Calculated properties

GGA-PBEsol predicts that ZrNb5Ir2 in P-4m2 has a unit cell volume of 136.3 Å³ and a number of formula units Z of 1.

r²SCAN gives LaCuOTe in P4/nmm a conventional cell volume of 163.7 Å³ and a number of formula units Z of 2.

SG4 gives Hf2W3VC6 in P3m1 a volume of the unit cell of 126.7 Å³ and a number of formula units Z of 1.

MACE-MPA-0+D3(BJ) (machine-learned potential) gives Ag3Co3Se5S in Cm a cell volume of 448.7 Å³ and a number of atoms in the cell of 24.

vdW-DF-cx predicts that SrCr2C2 in I4/mmm has a volume of the unit cell of 138.0 Å³ and a number of formula units Z of 2.

r2SCAN+rVV10 gives K3Be2P2F in I4/mmm a cell volume V (Z = 2) of 313.8 Å³.

r²SCAN gives Pt9InGa2 in P4/mmm a unit cell volume (12 atoms) of 184.2 Å³.

GGA-PBE gives ZrNb2N3 in I4/mmm a cell volume V of 135.4 Å³ and a number of atoms in the cell of 12.

LDA gives In5Al2As5Sb2 in R3m a volume of the unit cell (hexagonal axes) of 1166 Å³ and a number of formula units Z of 3.

r²SCAN gives RuSn in Pm-3m a unit cell volume (2 atoms) of 33.12 Å³.

optB88-vdW predicts that BaBrI in P3m1 has a cell volume (Z = 1) of 137.1 Å³ and a volume per atom of 45.71 Å³.

r²SCAN predicts that CaHfAu4 in P4/mmm has a unit cell volume (Z = 1) of 117.2 Å³.

PET-MAD-S 1.6+D3(BJ) (machine-learned potential) predicts that Hf2ZrSn2Se10 in P-3m1 has a volume of the unit cell of 384.9 Å³ and a number of formula units Z of 1.

r²SCAN gives SiTe2 in I-42d a unit cell volume of 415.0 Å³ and a number of atoms in the cell of 12.

r²SCAN gives CaHfTa2O8 in P2 a volume of the unit cell of 148.3 Å³ and a number of atoms in the cell of 12.

r2SCAN+rVV10 predicts that Zr3PTe3 in P2_1/m has a unit cell volume of 352.2 Å³ and a number of formula units Z of 2.